Simulation summary

* Rh2ZrSi [Cmcm]: r2SCAN width of the hyperbolic range of photon energy 0.00 eV, chroma C* 3, lightness L* 79, redness a* 0.00, yellowness b* 3, least plasma energy over polarisations 2.81 eV